compound, space group, case, method, remark, result
Sr3P6O6N8, P-3, -, DFT (r2SCAN), -, rms vibrational amplitude of strontium along a single axis at T = 0 K 0.044 Å; rms vibrational amplitude of phosphorus along a single axis at T = 0 K 0.038 Å; rms vibrational amplitude of oxygen along a single axis at T = 0 K 0.057 Å; rms vibrational amplitude of nitrogen along a single axis at T = 0 K 0.053 Å
La2MgIr4As3, P-4m2, -, DFT (r2SCAN), -, 5d-projected electron count per La site in the occupied bands 2.2; La 5d-band center vs. EF (occupied states) -3.12 eV; 4f-projected electron count per La site in the occupied bands 0.2; La 4f-band center vs. EF (occupied states) -2.07 eV; 5d-projected electron count per Ir site in the occupied bands 8.0; Ir 5d-band center vs. EF (occupied states) -3.06 eV
Ti2Ge3Si, C2221, -, DFT (r2SCAN), -, cell volume per atom 15.3 A^3/atom
GaAl4, I4/mmm, -, DFT (r2SCAN), -, CIELAB lightness L* 96; a* value 0.00; colour coordinate b* -1; chroma (C*ab) 1
orthorhombic diantimony triselenide, Pnma, (100) plane strained biaxially by -2%, r²SCAN+D3(BJ), -, strain energy 5.268 meV/atom; mean in-plane stress σ∥ (positive = tensile) -1.540 GPa
CdZn5SSe5, Cm, "+3.6% shear, axes [001] and [010]", DFT (PBEsol), -, mean NN distance 2.412 Å; shortest S–neighbor distance in the first coordination shell 2.317 Å; d_max from S to its first coordination shell 2.368 Å
La2Pt9Al, Cmmm, -, DFT (r2SCAN), -, orbital-resolved DOS at EF for La 5d (eV⁻¹ per La atom) 0.29; orbital-resolved DOS at EF for La 4f (eV⁻¹ per La atom) 0.049; orbital-resolved DOS at EF for Pt 5d (eV⁻¹ per Pt atom) 0.42; orbital-resolved DOS at EF for Al 3p (eV⁻¹ per Al atom) 0.27
HoCrBr6, C2, -, r²SCAN+U+rVV10 shifted to the HSE06 gap, 4f levels left out, "threshold energy for direct absorption of 1 per micrometer 3.28 eV; calculated offset of the absorption onset above the band gap 0.26 eV; threshold energy for direct absorption of 10 per micrometer 3.41 eV; absorption coefficient at 589 nm from direct transitions 0.00 per μm; ideal solar cell efficiency η (thickness L = 0.5 μm, direct absorption) 2.2 %"